DFT results

| crystal | symmetry | case | functional | result |
|---|---|---|---|---|
| Sr<sub>2</sub>TeBr<sub>2</sub> | P-3m1 | - | AFQMC | E<sub>coh</sub> per atom 3.969 eV atom⁻¹ |
| Cs<sub>2</sub>ThUS<sub>6</sub> | Fm-3m | - | r2SCAN+rVV10 | E<sub>coh</sub> per atom 4.98 eV atom⁻¹; crystallographic density D<sub>x</sub> 5.17 g/cm³; spin-orbit-corrected formation energy per atom -1.753 eV atom⁻¹ |
| AlPS2TeSe | P1 | 1 + 1 superlattice | AFQMC | E<sub>coh</sub> per atom 3.485 eV atom⁻¹ |
| ordered Na<sub>1.5</sub>Li<sub>0.5</sub>NpN<sub>3</sub> | C2/m | - | r²SCAN | E<sub>coh</sub> per atom 4.31 eV atom⁻¹; crystallographic density D<sub>x</sub> 6.48 g/cm³; spin-orbit-corrected formation energy per atom -0.837 eV atom⁻¹ |